Computed values

## Y2IrAuC [P4/mmm]
r²SCAN results
electrons per atom (filled shells, C 2p): 3.4
band centre from the Fermi level (filled shells, C 2p): -4.21 eV

## C8H12Cl6CuN4S2 [P-1]
r²SCAN+rVV10 results
electrons per atom (filled shells, Cu 3d): 9.3
band centre from the valence band top (filled shells, Cu 3d): -2.09 eV
electrons per atom (filled shells, C 2p): 2.6
band centre from the valence band top (filled shells, C 2p): -5.71 eV
electrons per atom (filled shells, N 2p): 3.8
band centre from the valence band top (filled shells, N 2p): -6.47 eV

## BaSrLaBiO6 [P-1, No. 2]
r²SCAN results
electrons per atom (filled shells, Bi 6s): 1.0
band centre from the valence band top (filled shells, Bi 6s): -7.84 eV
electrons per atom (filled shells, Bi 6p): 1.1
band centre from the valence band top (filled shells, Bi 6p): -3.25 eV
electrons per atom (filled shells, O 2p): 5.0
band centre from the valence band top (filled shells, O 2p): -1.22 eV

## La2VZnN [P4/mmm]
r²SCAN results
electrons per atom (filled shells, La 5d): 2.3
band centre from the Fermi level (filled shells, La 5d): -1.74 eV
electrons per atom (filled shells, La 4f): 0.2
band centre from the Fermi level (filled shells, La 4f): -1.65 eV
electrons per atom (filled shells, V 3d): 3.6
band centre from the Fermi level (filled shells, V 3d): -1.65 eV

## Pd3SbTe [Pmc21]
r²SCAN results
electrons per atom (filled shells, Pd 4d): 9.3
band centre from the Fermi level (filled shells, Pd 4d): -3.28 eV
electrons per atom (filled shells, Sb 5s): 1.7
band centre from the Fermi level (filled shells, Sb 5s): -9.87 eV
electrons per atom (filled shells, Sb 5p): 3.2
band centre from the Fermi level (filled shells, Sb 5p): -4.05 eV

## Zr4AuGa [P4/mcc, No. 124]
r²SCAN results
electrons per atom (filled shells, Zr 4d): 3.1
band centre from the Fermi level (filled shells, Zr 4d): -1.19 eV
electrons per atom (filled shells, Au 5d): 9.4
band centre from the Fermi level (filled shells, Au 5d): -5.62 eV
electrons per atom (filled shells, Ga 4s): 1.1
band centre from the Fermi level (filled shells, Ga 4s): -6.43 eV

## Rb2K2IrO4 [C2/m, No. 12]
r²SCAN results
electrons per atom (filled shells, O 2p): 5.1
band centre from the valence band top (filled shells, O 2p): -2.90 eV

## C3H9N9O2 [P21, No. 4]
r²SCAN+rVV10 results
electrons per atom (filled shells, N 2p): 3.3
band centre from the valence band top (filled shells, N 2p): -4.79 eV

## RhPt3In2 [Pmc21, No. 26]
r²SCAN results
electrons per atom (filled shells, Rh 4d): 8.4
band centre from the Fermi level (filled shells, Rh 4d): -2.05 eV
electrons per atom (filled shells, Pt 5d): 9.0
band centre from the Fermi level (filled shells, Pt 5d): -3.24 eV
electrons per atom (filled shells, In 5s): 1.1
band centre from the Fermi level (filled shells, In 5s): -6.80 eV

## Pt7Ge2B2 [Cmmm]
r²SCAN results
electrons per atom (filled shells, B 2p): 2.5
band centre from the Fermi level (filled shells, B 2p): -5.52 eV

## Ba2IBrF2 [P4mm, No. 99]
r²SCAN+rVV10 results
electrons per atom (filled shells, Ba 5p): 6.0
band centre from the valence band top (filled shells, Ba 5p): -10.90 eV
electrons per atom (filled shells, I 5p): 5.7
band centre from the valence band top (filled shells, I 5p): -0.71 eV
electrons per atom (filled shells, Br 4p): 5.8
band centre from the valence band top (filled shells, Br 4p): -1.03 eV

## Sc2CoIr5B2 [P4/mbm, No. 127]
r²SCAN results
electrons per atom (filled shells, Sc 3d): 1.8
band centre from the Fermi level (filled shells, Sc 3d): -3.16 eV
electrons per atom (filled shells, Co 3d): 7.5
band centre from the Fermi level (filled shells, Co 3d): -3.13 eV
electrons per atom (filled shells, Ir 5d): 7.9
band centre from the Fermi level (filled shells, Ir 5d): -3.66 eV

## SrMg4Pt [Pmma, No. 51]
r²SCAN results
electrons per atom (filled shells, Pt 5d): 9.5
band centre from the Fermi level (filled shells, Pt 5d): -3.37 eV

## C14H10HgN6S2 [C2/c, No. 15]
r²SCAN+rVV10 results
electrons per atom (filled shells, H 1s): 0.7
band centre from the valence band top (filled shells, H 1s): -5.73 eV
electrons per atom (filled shells, S 3p): 4.3
band centre from the valence band top (filled shells, S 3p): -2.47 eV

## SrPdPtIn [R3m]
r²SCAN results
electrons per atom (filled shells, In 5p): 2.3
band centre from the Fermi level (filled shells, In 5p): -2.89 eV

## Lu2BiGaS6 [P21/m, No. 11]
r²SCAN+rVV10 results
electrons per atom (filled shells, Lu 5d): 1.8
electrons per atom (filled shells, Lu 4f): 14
band centre from the valence band top (filled shells, Lu 4f): -3.74 eV
electrons per atom (filled shells, Bi 6s): 1.9
band centre from the valence band top (filled shells, Bi 6s): -9.90 eV
electrons per atom (filled shells, Bi 6p): 2.1

## Bi2In2Se5 [P-3m1, No. 164]
r²SCAN+rVV10 results
electrons per atom (filled shells, Bi 6s): 2.0
band centre from the Fermi level (filled shells, Bi 6s): -11.31 eV
electrons per atom (filled shells, Bi 6p): 2.4
electrons per atom (filled shells, In 5s): 1.4
band centre from the Fermi level (filled shells, In 5s): -4.77 eV
electrons per atom (filled shells, In 5p): 1.4

## Ti2MnNi2Al5 [P4/mbm]
r²SCAN results
electrons per atom (filled shells, Al 3p): 2.5
band centre from the Fermi level (filled shells, Al 3p): -3.83 eV

## Ba4Cu2Sc2O9 [Fmmm, No. 69]
r²SCAN+U results
electrons per atom (filled shells, O 2p): 5.2
band centre from the valence band top (filled shells, O 2p): -1.75 eV

## LaMg4Sn2 [P42/mnm, No. 136]
r²SCAN results
electrons per atom (filled shells, La 5d): 2.4
band centre from the Fermi level (filled shells, La 5d): -1.98 eV
electrons per atom (filled shells, La 4f): 0.1
band centre from the Fermi level (filled shells, La 4f): -1.38 eV
electrons per atom (filled shells, Sn 5s): 1.6
band centre from the Fermi level (filled shells, Sn 5s): -7.83 eV

## Ba5In2Al3Sn [P-6m2, No. 187]
r²SCAN results
electrons per atom (filled shells, Ba 5p): 6.0
band centre from the Fermi level (filled shells, Ba 5p): -14.11 eV
electrons per atom (filled shells, In 5s): 1.4
band centre from the Fermi level (filled shells, In 5s): -5.13 eV
electrons per atom (filled shells, In 5p): 2.8
band centre from the Fermi level (filled shells, In 5p): -1.71 eV

## TlIn3S5 [C2/m, No. 12]
r²SCAN results
electrons per atom (filled shells, S 3p): 4.7
band centre from the valence band top (filled shells, S 3p): -1.95 eV

## Hf2TiNi2Pd2As4 [Pm, No. 6]
r²SCAN results
electrons per atom (filled shells, Hf 5d): 3.1
band centre from the Fermi level (filled shells, Hf 5d): -3.26 eV
electrons per atom (filled shells, Ti 3d): 3.0
band centre from the Fermi level (filled shells, Ti 3d): -2.30 eV
electrons per atom (filled shells, Ni 3d): 8.9
band centre from the Fermi level (filled shells, Ni 3d): -2.04 eV

## Sc6RuSn2 [P-62m, No. 189]
r²SCAN results
electrons per atom (filled shells, Sn 5p): 3.5
band centre from the Fermi level (filled shells, Sn 5p): -2.28 eV

## Sc3MgRh [C2/m]
r²SCAN results
electrons per atom (filled shells, Sc 3d): 1.9
band centre from the Fermi level (filled shells, Sc 3d): -1.55 eV
electrons per atom (filled shells, Rh 4d): 8.4
band centre from the Fermi level (filled shells, Rh 4d): -2.93 eV

## MgAg7Zn2Sb2 [Cmmm]
r²SCAN results
electrons per atom (filled shells, Ag 4d): 9.9
band centre from the Fermi level (filled shells, Ag 4d): -5.02 eV
electrons per atom (filled shells, Zn 3d): 10
band centre from the Fermi level (filled shells, Zn 3d): -7.67 eV
electrons per atom (filled shells, Sb 5s): 1.8
band centre from the Fermi level (filled shells, Sb 5s): -9.48 eV

## C9H16DyNaO9 [P-1, No. 2]
r²SCAN+rVV10 results
electrons per atom (filled shells, O 2p): 4.7
band centre from the valence band top (filled shells, O 2p): -2.79 eV

## Rb2CaPuO6 [Fm-3m, No. 225]
r²SCAN results
electrons per atom (filled shells, O 2p): 4.7
band centre from the valence band top (filled shells, O 2p): -1.72 eV

## TlBa4Bi3O12 [C2/m, No. 12]
r²SCAN results
electrons per atom (filled shells, Tl 6s): 0.8
band centre from the Fermi level (filled shells, Tl 6s): -6.25 eV
electrons per atom (filled shells, Tl 6p): 0.7
band centre from the Fermi level (filled shells, Tl 6p): -4.04 eV
electrons per atom (filled shells, Ba 5p): 5.9
band centre from the Fermi level (filled shells, Ba 5p): -11.90 eV

## ErNi9In2 [P4/mbm, No. 127]
r²SCAN results
electrons per atom (filled shells, Er 5d): 2.3
band centre from the Fermi level (filled shells, Er 5d): -2.86 eV
electrons per atom (filled shells, Ni 3d): 8.8
band centre from the Fermi level (filled shells, Ni 3d): -2.13 eV
electrons per atom (filled shells, In 5s): 1.2
band centre from the Fermi level (filled shells, In 5s): -6.85 eV

## Y2GaAlGe [Pmmn, No. 59]
r²SCAN results
electrons per atom (filled shells, Al 3p): 2.1
band centre from the Fermi level (filled shells, Al 3p): -3.42 eV
electrons per atom (filled shells, Ge 4s): 1.3
band centre from the Fermi level (filled shells, Ge 4s): -8.34 eV
electrons per atom (filled shells, Ge 4p): 3.2
band centre from the Fermi level (filled shells, Ge 4p): -1.97 eV

## La4O4(PO4)Cl [Pmn21, No. 31]
r²SCAN results
electrons per atom (filled shells, La 5d): 1.1
band centre from the valence band top (filled shells, La 5d): -1.83 eV
electrons per atom (filled shells, La 4f): 0.2
band centre from the valence band top (filled shells, La 4f): -0.99 eV
electrons per atom (filled shells, P 3p): 1.0
band centre from the valence band top (filled shells, P 3p): -5.06 eV